## V3.833Nb1.167Se4 [I4/m], random-alloy phase
r2SCAN results
mixing energy: 51.7 meV/atom
enthalpic interaction parameter: 0.520 eV per shared site
density: 6.14 g/cm^3
relative volume of mixing ΔV_mix/V_Vegard: 0.4 %

## TiGeO4 [P21/c], substitutional F on the O site (F_O), site 4e at 0.16 0.19 0.36
r2SCAN with HSE06 band edges results
remark: further charges may be stable
zero-phonon transition energy for hole capture by the q = 0 defect: 2.92 eV
d_FC (hole capture, initial charge state 0): 0.80 eV
average vibrational quantum for hole capture by a center of charge 0: 80 meV
lower-bound Huang-Rhys factor for capture of a hole by the defect with charge 0: 10.0
classical barrier ΔE_b for non-radiative hole capture in the 0 charge state: 1.41 eV
emission peak energy for radiative hole capture in charge state 0: 2.12 eV

## KMoO8P2 [P21/c]
r2SCAN+U results
average Bader charge of K: 0.91 e
average Bader charge of Mo: 2.73 e
average Bader charge of P: 3.89 e
average Bader charge of O: -1.43 e

## barium palladium scandium oxide (Ba2PdScO6) [Fm-3m]
r2SCAN results
λ_dip (reflectance): 390 nm
reflectivity at the dip: 18 %

## MgSr2SbO6 [Fm-3m]
HSE06 results
calculated E_g: 0.00 eV

## RbEuTe2O8 [C2/c]
r2SCAN results
magnetic moment: 0.50 μ_B/atom

## BiSeI (bismuth selenoiodide) [Pnma], electron carriers
HSE06+SOC results
S at carrier concentration 1e+18 cm⁻³ and T = 300 K: -575 uV/K
S at carrier concentration 1e+19 cm⁻³ and T = 300 K: -376 uV/K
S at carrier concentration 1e+20 cm⁻³ and T = 300 K: -178 uV/K
S at carrier concentration 1e+21 cm⁻³ and T = 300 K: -19 uV/K

## yttrium hafnium nitride (Y9Hf2N13) [P4/mmm]
r2SCAN results
density: 6.46 g/cm^3
energy above the convex hull of competing phases: 127 meV/atom
atomisation energy per atom: 6.38 eV atom⁻¹
total DOS at the Fermi energy: 0.15 per eV per atom

## RuPSe [P21/c], substitutional I on the Se site (I_Se)
HSE06 results
E(+/0) - E_VBM: 0.48 eV
E_CBM - E(+/0): 0.34 eV
E(0/-) - E_VBM: 0.61 eV
E_CBM - E(0/-): 0.21 eV

## BaAg4Al4 [P42/nmc]
r2SCAN results
Ba 5d partial density of states at the Fermi level per eV per Ba atom: 0.72
Ag 4d partial density of states at the Fermi level per eV per Ag atom: 0.061
Al 3p partial density of states at the Fermi level per eV per Al atom: 0.46

## nickel palladium silicide (NiPd3Si4) [P21/m], (1 0 0) surface plane, Si termination above Si and Ni2Pd2 and, on the other side, Si termination above Si and 4 Pd
r2SCAN results
average surface formation energy: 1.79 J/m²
mean tensile surface stress averaged over in-plane directions: 1.8 N/m

## CsNi27Sn9Te18 [P-6m2]
r2SCAN+rVV10 results
heat of formation: -0.16 eV atom⁻¹